First-principles data

1. W2FeYO8 [P-1]: r2SCAN+U and HSE06 high-frequency dielectric constant ε∞ 4.94, ε0 − ε∞ 15.9, optical index n 2.22, double refraction 0.205, below-gap reflectance 0.144, electronic polarisability 19.5 Å³ per formula unit
2. CdPb4STe4 [R-3m], +1.6% biaxial strain parallel to (0001), zero out-of-plane strain: r2SCAN lowest zone-center optical phonon frequency (negative if imaginary) -25.67 cm⁻¹
3. GaSrGe [P63/mmc]: r2SCAN temperature coefficient of resistance (TCR) at 300 K 0.35 % per K, ρ(77 K) 21 micro-ohm cm, 8 nm wire resistivity at 300 K along the best of three axes 90 micro-ohm cm, current-weighted electron mean free path at 300 K 3.0 nm, transport relaxation time τtr (Drude model, 300 K) 5.7 fs, electronic thermal conductivity from the Wiedemann–Franz law at 300 K 7.0 W/(m K)
4. VCoGe [F-43m]: r2SCAN (remark: signs depend on the cell's orientation) SHG coefficient d14 142 pm/V
5. WCr2O5 [C2/c]: r2SCAN+U magnetization M 0.00 Bohr magnetons per atom
6. Ta2N [P-3m1]: r2SCAN magnetization M 0.00 Bohr magnetons per atom
7. Ga2CdZnBa [Imm2], lattice fixed to that of BaZnInGa2: LDA average DOS within approximately ±0.2 eV of the Fermi level 0.405 states/eV per atom
8. C12H13Br2N3Pd [P-1]: r2SCAN+rVV10 shifted to the HSE06 gap photon energy at which the direct absorption coefficient reaches 1 μm⁻¹ 3.91 eV, calculated blueshift of the absorption onset from the bandgap 0.16 eV, photon energy at which the direct absorption coefficient reaches 10 μm⁻¹ 4.15 eV, absorption coefficient at 589 nm from direct transitions 0.00 per μm, η_max of an ideal 0.5 μm thick solar cell (direct transitions only) 0.2 %
9. Sr7Cu44As23 [Fm-3m]: r2SCAN position of the reflectivity dip 690 nm, reflectance at the dip 38 %
10. Ti8GeSi7 [P-1]: r2SCAN highest lattice vibrational frequency 465 cm⁻¹, first moment of the normalized phonon density of states 285 cm⁻¹, Debye temperature from the mean phonon frequency 547 K, largest gap in the phonon spectrum 11 cm⁻¹, zero-point vibrational energy (ZPVE) 53.1 meV/atom, gravimetric heat capacity at constant volume (298 K) 0.518 J/g·K
11. InBiSe2 [R3m]: r2SCAN average electronic dielectric constant 19.00, average static dielectric constant 64.6, average polar phonon energy 18 meV, mean phonon energy 11 meV
12. Cs2LiNdB2O6 [Pbcm]: r2SCAN max. polar LO freq. 1358 cm⁻¹